Nb₂FePt₉ [P4/mmm, No. 123] by r²SCAN -> density of states at the Fermi level with spin-orbit coupling 0.26 per eV per atom, cohesion energy calculated with SO coupling 5.83 eV per atom
La₂RhGa₄Sn₂ [I4/mmm, No. 139] by r²SCAN -> density of states at the Fermi level with spin-orbit coupling 0.42 per eV per atom
BiPa₃S₈ [R3̄m, No. 166] by r2SCAN+rVV10 -> density of states at the Fermi level with spin-orbit coupling 0.54 per eV per atom
CsRbTlSb [Imm2, No. 44] by r2SCAN+rVV10 -> density of states at the Fermi level with spin-orbit coupling 0.07 per eV per atom
HfTcSn [I4/mmm] by r²SCAN -> density of states at the Fermi level with spin-orbit coupling 0.35 per eV per atom
Ta₄VW₃ [Pmmm, No. 47] by r²SCAN -> density of states at the Fermi level with spin-orbit coupling 0.76 per eV per atom, cohesion energy calculated with SO coupling 7.27 eV per atom
Tl3Pu2SnTe6 [C2/m] by r2SCAN+rVV10 -> density of states at the Fermi level with spin-orbit coupling 0.32 per eV per atom
Th₂OsPt₃Si₄ [P4̄m2, No. 115] by r²SCAN -> density of states at the Fermi level with spin-orbit coupling 0.32 per eV per atom
CaScPt2 [P4/mmm] by r²SCAN -> density of states at the Fermi level with spin-orbit coupling 0.46 per eV per atom, cohesion energy calculated with SO coupling 5.21 eV per atom
HfTiN [Cmmm, No. 65] by r²SCAN -> density of states at the Fermi level with spin-orbit coupling 0.42 per eV per atom, cohesion energy calculated with SO coupling 6.55 eV per atom
Sc₂AuIn [P4/mmm, No. 123] by r²SCAN -> density of states at the Fermi level with spin-orbit coupling 0.66 per eV per atom
TiMnCoPt [F4̄3m, No. 216] by r²SCAN -> density of states at the Fermi level with spin-orbit coupling 0.42 per eV per atom, cohesion energy calculated with SO coupling 5.03 eV per atom